First-principles data

[r²SCAN+rVV10] rhombohedral Sb in R-3m: unit cell volume (hexagonal axes) = 184.6 Å³, number of atoms in the cell = 6, volume per atom = 30.77 Å³
[rVV10] Bi2Te3-type diindium tritelluride: cell volume (hexagonal axes) = 483.1 Å³, number of formula units Z = 3
[PET-OMat-S (machine-learned potential)] TiHf3N4 in #12: cell volume = 179.6 Å³, number of formula units Z = 2
[r²SCAN] AlMgCa in #189: cell volume (Z = 3) = 231.7 Å³, volume per atom = 25.74 Å³
[GGA-PBE] B2 RuAl in Pm-3m: conventional cell volume (2 atoms) = 27.10 Å³, volume per atom = 13.55 Å³
[SevenNet-0 (machine-learned potential)] NiCuO2 in #47: cell volume V (4 atoms) = 36.86 Å³
[GGA-PBEsol] Zn2HgTe3 in #156: cell volume (6 atoms) = 179.4 Å³, volume per atom = 29.89 Å³
[PET-OMat-S (machine-learned potential)] AlCo5 in #123: cell volume = 67.77 Å³, number of atoms in the cell = 6
[GGA-PBEsol] In2Ni6N in #225: unit cell volume = 422.5 Å³, number of formula units Z = 4
[r²SCAN+rVV10] Mn3CoTe4 in #121: conventional cell volume (16 atoms) = 473.6 Å³
[r²SCAN] Cs4CmO5 in #79: volume of the unit cell (20 atoms) = 487.4 Å³
[PET-MAD-S 1.6+D3(BJ) (machine-learned potential)] IClF6 in #8: cell volume V = 249.3 Å³, number of atoms in the cell = 16, volume per atom = 15.58 Å³
[DFT-LDA] ZnMgTe2 in #160: conventional cell volume (hexagonal axes) = 352.6 Å³, number of formula units Z = 3, volume per atom = 29.39 Å³
[r²SCAN] ZrVTi2Si4 in Pmmm: volume of the unit cell = 119.5 Å³, number of formula units Z = 1
[mBEEF] Cu7W in #225: unit-cell volume (32 atoms) = 387.4 Å³, volume per atom = 12.11 Å³
[MACE-MPA-0 (machine-learned potential)] SnFe2BaO6 in #146: cell volume V (hexagonal axes, Z = 3) = 389.9 Å³
[r²SCAN] Hf3S in #167: unit cell volume (hexagonal axes) = 495.9 Å³, number of formula units Z = 6
[r²SCAN] Au4Be3 in I4/mmm: volume of the unit cell = 189.1 Å³, number of atoms in the cell = 14, volume per atom = 13.51 Å³
[r²SCAN] VTiAgO5 in #2: volume of the conventional unit cell (32 atoms) = 389.1 Å³, volume per atom = 12.16 Å³
[r²SCAN] Ga4AuPt3Sr2 in #115: volume of the conventional unit cell (10 atoms) = 202.4 Å³
[r²SCAN+rVV10] KNd3Te8 in P21/c: cell volume (48 atoms) = 1592 Å³
[r²SCAN] GaCo2Ca in #194: cell volume V (Z = 2) = 150.6 Å³
[r²SCAN] Zr9O10 in #5: unit-cell volume = 474.6 Å³, number of formula units Z = 2
[GGA-PBEsol] CuYOSe in #129: cell volume = 126.6 Å³, number of formula units Z = 2, volume per atom = 15.83 Å³